Simulation summary

[PBEsol+DMFT] TaWCo4 [P-3m1]: Sommerfeld coefficient = 28.992 mJ/(mol K²)
[r²SCAN] MnNi2Rh [P4/mmm]: hull distance = 42 meV atom⁻¹, E_coh per atom = 4.66 eV per atom, DOS(E_F) = 1.01 per eV per atom, γ_bare = 9.56 mJ/(mol K²), density = 9.42 g/cm3